Calculations on BaEuGa4O8 (space group Imm2, orthorhombic) with r2SCAN yield a site moments (Eu) of 6.65 μB.